Calculated properties

Calculations on ordered V5Ge1.5Si1.5 (Fmm2) with r²SCAN+rVV10 yield a total magnetic moment per atom of 0.00 μB/atom.